| Formula | Symmetry | Case | measured | Theory | Theoretical band gap E_g [eV] |
|---|---|---|---|---|---|
| B6LiNb2 | P6/mmm | - | - | r2SCAN meta-GGA | 0.0 |
| RaFe2(P2O7)2 | P-1 | - | - | HSE06 hybrid DFT | 4.1 |
| AuBa2Cu | P63/mmc | [1-100] axis strained uniaxially by -1.5% | - | DFT (PBEsol) | 0.0 |
| Al5Ir | Pmmm | (010) in-plane biaxial strain of +2.4%, no out-of-plane cell relaxation | - | HISS | 0.0 |
| CaCl6CrPb | Cc | - | - | r2SCAN+U+rVV10 | 1.4 |
| wurtzite-stannite Cu2GeS4Zn | Pmn21 | - | band gap = 2.04 eV (orthorhombic) | DD-r2SCANH with spin-orbit coupling | 1.8 |
| AuCa | Cmcm | - | - | r2SCAN meta-GGA | 0.0 |
| F6MoNi | R-3 | - | - | GW (G₀W₀@r2SCAN) | 2.7 |